{"formula": "TlNbTeO5", "sg": "Cc, monoclinic", "case": "wavelength: 1550", "xc": "at 1550 nm, r2SCAN carried to HSE06's gap by Miller's rule", "largest phase-matched effective d at 1550 nm [pm/V]": 5.41, "phase-matched d²/n³ at 1550 nm [pm²/V²]": 3.04, "powder's d at 1550 nm [pm/V]": 5.69, "largest d for like polarisations at 1550 nm [pm/V]": 7.59}
{"formula": "KNaSb2S4", "sg": "P1, triclinic", "case": "wavelength: 1550", "xc": "at 1550 nm, r2SCAN carried to HSE06's gap by Miller's rule", "largest phase-matched effective d at 1550 nm [pm/V]": 5.70, "phase-matched d²/n³ at 1550 nm [pm²/V²]": 2.65, "powder's d at 1550 nm [pm/V]": 24.04, "d for like polarisations at 1550 nm in the best direction [pm/V]": 54.83}
{"formula": "NaPS3", "sg": "Cc, monoclinic", "case": "wavelength: 1550", "xc": "at 1550 nm, r2SCAN carried to HSE06's gap by Miller's rule", "largest phase-matched effective d at 1550 nm [pm/V]": 9.89, "phase-matched d²/n³ at 1550 nm [pm²/V²]": 13.59, "powder's d at 1550 nm [pm/V]": 8.98, "largest d for like polarisations at 1550 nm [pm/V]": 12.94}